r2SCAN run on ordered Zn2In0.75Ga1.25O5 (P63/mmc, hexagonal) finished: magnetic moment per atom = 0.00 Bohr magnetons per atom
r2SCAN run on PdAu4In2 (I4/mmm, tetragonal) finished: magnetic moment per atom = 0.00 Bohr magnetons per atom